At the MACE-MPA-0 (machine-learned potential) level, IrPdSi<sub>2</sub> (space group Pmc2<sub>1</sub>) shows a volume of the unit cell of 117.6 Å³ and a number of formula units Z of 2.
According to HSE06, Li<sub>2</sub>AgAs (space group F-43m) has a volume of the unit cell of 248.8 Å³, a number of formula units Z of 4 and a volume per atom of 15.55 Å³.
According to r2SCAN+U+rVV10, Co<sub>3</sub>O<sub>2</sub>(TeO<sub>3</sub>) (space group P-1) has a volume of the unit cell (Z = 8) of 838.8 Å³.
According to r2SCAN, Ba<sub>7</sub>GaBi<sub>2</sub>O<sub>2</sub> (space group I4/mmm) has a volume of the unit cell of 844.3 Å³ and a number of formula units Z of 2.
At the r2SCAN level, Ba<sub>2</sub>SrCaO<sub>4</sub> (space group P2/m) shows a volume of the unit cell of 146.2 Å³ and a number of formula units Z of 1.
At the MS-B86bl level, β-NbNO shows a volume of the unit cell (Z = 4) of 129.7 Å³.
According to LDA, RbBi<sub>2</sub> (space group Fd-3m) has a volume of the unit cell (24 atoms) of 822.5 Å³ and a volume per atom of 34.27 Å³.
At the GFN1-xTB (tight binding) level, InGaAlP3 (space group P3m1) shows a volume of the unit cell of 138.6 Å³ and a number of atoms in the cell of 6.
At the r2SCAN level, MgSc<sub>4</sub>Al<sub>6</sub>O<sub>16</sub> (space group C2) shows a volume of the unit cell of 571.9 Å³, a number of formula units Z of 2 and a volume per atom of 10.59 Å³.
At the r2SCAN level, LaAu<sub>3</sub>O<sub>6</sub> (space group P-3m1) shows a volume of the unit cell (Z = 1) of 152.6 Å³ and a volume per atom of 15.26 Å³.
At the r2SCAN level, BaScSn (space group I4/mmm) shows a volume of the unit cell (12 atoms) of 414.5 Å³ and a volume per atom of 34.54 Å³.
At the rev-vdW-DF2 level, HgMnH<sub>6</sub> (space group C2/m) shows a volume of the unit cell (Z = 2) of 162.6 Å³ and a volume per atom of 10.16 Å³.
According to PBEsol, InBSb<sub>2</sub> (space group R3m) has a volume of the unit cell (hexagonal axes, Z = 3) of 306.8 Å³ and a volume per atom of 25.57 Å³.
At the PBEsol level, Mg<sub>2</sub>TiSiO<sub>6</sub> (space group R3) shows a volume of the unit cell (hexagonal axes, 30 atoms) of 284.6 Å³ and a volume per atom of 9.488 Å³.
According to PET-OMat-S (machine-learned potential), Mn<sub>2</sub>TiSe<sub>4</sub> (space group P-1) has a volume of the unit cell of 140.0 Å³ and a number of formula units Z of 1.
According to mBEEF, NaGaTe2 (space group P-4m2) has a volume of the unit cell of 136.6 Å³, a number of formula units Z of 1 and a volume per atom of 34.14 Å³.
At the PBEsol level, TiN shows a volume of the unit cell of 74.43 Å³ and a number of atoms in the cell of 8.
At the PET-OMat-S (machine-learned potential) level, PbGe<sub>9</sub> (space group Imm2) shows a volume of the unit cell of 513.7 Å³ and a number of atoms in the cell of 20.
At the r2SCAN level, Ti<sub>4</sub>Rh<sub>3</sub>Pd<sub>2</sub> (space group C2/m) shows a volume of the unit cell (18 atoms) of 270.7 Å³.
At the EAM (force field) level, WCoCuAl (space group P4mm) (remark: doubtful: it relaxed to a cell whose proportions differ from the given one's by over 8%) shows a volume of the unit cell (Z = 1) of 55.50 Å³.
At the PBE level, BeCo (space group Pm-3m) shows a volume of the unit cell (Z = 1) of 17.57 Å³ and a volume per atom of 8.787 Å³.
At the PET-OMat-S (machine-learned potential) level, YScCr<sub>2</sub>O<sub>8</sub> (space group I-4m2) shows a volume of the unit cell (24 atoms) of 306.4 Å³ and a volume per atom of 12.77 Å³.
At the PBEsol level, hcp Zr shows a volume of the unit cell of 44.98 Å³, a number of atoms in the cell of 2 and a volume per atom of 22.49 Å³.
According to PBEsol, Ag3Co3Al (space group R3m) has a volume of the unit cell (hexagonal axes) of 285.0 Å³ and a number of atoms in the cell of 21.
According to PBEsol, V4AuAlGe2 (space group P-6m2) has a volume of the unit cell of 114.5 Å³ and a number of formula units Z of 1.
According to r2SCAN, Pd<sub>6</sub>AlBBi (space group P-6) has a volume of the unit cell (Z = 1) of 135.3 Å³ and a volume per atom of 15.04 Å³.
At the r2SCAN+rVV10 level, K2AgSbTe3 (space group P213) shows a volume of the unit cell (28 atoms) of 1027 Å³.
At the r2SCAN level, C16 Zr2Ni (space group I4/mcm) shows a volume of the unit cell of 219.7 Å³ and a number of formula units Z of 4.
According to r2SCAN, KCrCl<sub>3</sub> (space group Pnma) has a volume of the unit cell (20 atoms) of 485.4 Å³.
At the r2SCAN level, Pr3GaSi3 (space group Imm2) shows a volume of the unit cell of 328.9 Å³, a number of atoms in the cell of 14 and a volume per atom of 23.49 Å³.
At the r2SCAN+rVV10 level, CoGeS<sub>4</sub> (space group P1) shows a volume of the unit cell of 1223 Å³, a number of atoms in the cell of 66 and a volume per atom of 18.53 Å³.
According to HSE06+D3, AgZnInSe<sub>3</sub> (space group Cm) has a volume of the unit cell (12 atoms) of 302.5 Å³.